Calculated properties

When monoclinic Ga2Ge3InLa3Y3 (space group No. 5) is calculated with DFT-r2SCAN, the unit cell volume is 630.3 Å³ and the number of atoms in the cell is 24. We ran DFT-r2SCAN on hexagonal tungsten molybdenum nitride (WMoN2) (space group No. 194) and found that its unit cell volume is 80.27 Å³ and its number of formula units Z is 2. When monoclinic calcium scandium aluminum selenide (Ca2ScAl2Se6) (space group No. 5) is calculated with DFT-PBEsol, the unit cell volume (Z = 2) is 508.3 Å³. When tetragonal Sc-Pt-Pd compound Sc2PtPd (space group No. 123) is calculated with TM, the unit cell volume is 70.52 Å³, the number of atoms in the cell is 4 and the volume per atom is 17.63 Å³.